First-principles data

According to r2SCAN with HSE06 band edges, the point defect Cl_O in cadmium monoxide (Fm3̄m) (remark: further charges may be stable) has a charge-state transition level (+1/0) referenced to the VBM of 0.89 eV and a charge-state transition level (+1/0) under the CBM of 0.01 eV.

According to DFT-HSE06, O on F's site in BaSb2F12 (P-1) (site 2i at 0.13 0.46 0.85) (remark: further charges may be stable) has a charge-state transition level (0/-1) referenced to the VBM of 4.28 eV and a charge-state transition level (0/-1) under the CBM of 3.10 eV.

According to DD-RSH-CAM, the point defect Inᵢ in indium sesquiselenide (Imm2) has a charge-state transition level (+3/+1) referenced to the VBM of 1.19 eV and a charge-state transition level (+3/+1) under the CBM of 0.26 eV.

According to DFT-HSE06, the point defect As_S in barium hexathiodiphosphate(IV) (P2₁/c) (at (0.31, 0.53, 0.25) on a 4e lattice site) has a charge-state transition level (0/-1) referenced to the VBM of 1.93 eV and a charge-state transition level (0/-1) under the CBM of 2.37 eV.